According to r2SCAN, tetragonal K-Cu-Sn compound KCu6Sn2 (space group P4/mmm, #123) has a conventional cell volume of 163.8 Å³ and a number of formula units Z of 1.